{"compound": "Ge7Se", "space_group": "C2/m", "method": "r2SCAN+rVV10", "Λ at κ_cum/κL = 0.5 (r2SCAN phonon BTE, 300 K) [nm]": 43.4, "Γ_4ph/Γ_total of heat-carrying phonons at 300 K (r2SCAN, BTE) [%]": 8.3}